First-principles data

| Compound | Symmetry | Theory | Result |
|---|---|---|---|
| HfOs2 | Fd-3m | GGA-PBE | unit cell volume 403.9 Å³; number of formula units Z 8 |
| TaFePt$_{2}$ | #139 | MACE-MPA-0 (machine-learned potential) | unit-cell volume (8 atoms) 120.0 Å³ |
| Sb$_{2}$STe$_{2}$ | #12 | PET-OMat-S (machine-learned potential) | volume of the conventional unit cell 656.2 Å³; number of formula units Z 4 |
| Ru$_{2}$Si | #62 | r²SCAN | unit cell volume 155.9 Å³; number of atoms in the cell 12; volume per atom 12.99 Å³ |
| TaTi$_{3}$Ge$_{2}$ | #107 | r²SCAN | unit-cell volume 193.7 Å³; number of formula units Z 2; volume per atom 16.14 Å³ |
| NbMo$_{3}$ | #225 | r2SCAN+rVV10 | cell volume V (16 atoms) 256.2 Å³ |
| NbTaMo$_{4}$ | #65 | r²SCAN | unit cell volume 196.0 Å³; number of formula units Z 2 |
| YCu$_{3}$As$_{2}$ | #164 | r²SCAN | cell volume V 97.26 Å³; number of atoms in the cell 6 |
| Hf$_{5}$Mo$_{4}$Fe | #123 | r²SCAN | conventional cell volume (10 atoms) 175.2 Å³ |
| Sc$_{5}$Si$_{2}$S$_{2}$ | #64 | r²SCAN | unit-cell volume (Z = 4) 652.3 Å³ |
| In2(CH3)4(B12H12) | C2/m | r2SCAN+rVV10 | cell volume V (84 atoms) 737.5 Å³ |
| niobium(V) fluoride | #12 | BEEF-vdW | unit cell volume (Z = 8) 761.3 Å³; volume per atom 15.86 Å³ |